* Ba<sub>4</sub>PbCl<sub>10</sub> in R-3m: r2SCAN+rVV10 vib. entropy (50 K) 99 J/(mol K), vib. entropy (100 K) 255 J/(mol K), vib. entropy (200 K) 478 J/(mol K), vib. entropy (298 K) 621 J/(mol K), vib. entropy (600 K) 878 J/(mol K), vib. entropy (1000 K) 1068 J/(mol K)
* NaReO4 in I41/a: r2SCAN vib. entropy (50 K) 18.6 J/(mol K), vib. entropy (100 K) 51.6 J/(mol K), vib. entropy (200 K) 107.4 J/(mol K), vib. entropy (298 K) 149.4 J/(mol K), vib. entropy (600 K) 237.0 J/(mol K), vib. entropy (1000 K) 308.4 J/(mol K); vs expt.: standard entropy = 151.5 J/(mol K) (298 K)
* NiPd<sub>3</sub>Se<sub>4</sub> in P4<sub>2</sub>/m: r2SCAN E above hull 5 meV atom⁻¹, atomisation energy per atom 3.76 eV atom⁻¹, total density of states (TDOS) at E<sub>F</sub> 0.04 per eV per atom, unenhanced Sommerfeld coefficient γ 0.80 mJ/(mol K²), crystallographic density D<sub>x</sub> 7.43 g/cm3
* TiTaRh<sub>2</sub> in P4/mmm: r2SCAN E above hull 13 meV atom⁻¹, atomisation energy per atom 6.55 eV atom⁻¹, total density of states (TDOS) at E<sub>F</sub> 0.40 per eV per atom, unenhanced Sommerfeld coefficient γ 3.80 mJ/(mol K²), crystallographic density D<sub>x</sub> 11.92 g/cm3, formation energy per atom including spin-orbit coupling -0.669 eV atom⁻¹